Calculated properties

1. Gd₂H₄S [R3̄m], temperature: 300: Boltzmann equation in PET-OMat, on a structure that the potential relaxed and DFT didn't mean relative phonon linewidth at 300 K (BTE, machine-learning potential) 1.33 %, relative coherence contribution to the lattice thermal conductivity at 300 K (BTE, machine-learned potential) 0.63 %, four-phonon scattering fraction for heat-carrying phonons at 300 K (BTE, MLIP) 5.1 %, cutoff MFP giving half of the total lattice thermal conductivity at 300 K by the BTE with a machine-learned force field 43.1 nm
2. Cs2WO2F4 [Cm], temperature: 300: Boltzmann equation in PET-MAD, on a structure that the potential relaxed and DFT didn't mean relative phonon linewidth at 300 K (BTE, machine-learning potential) 8.10 %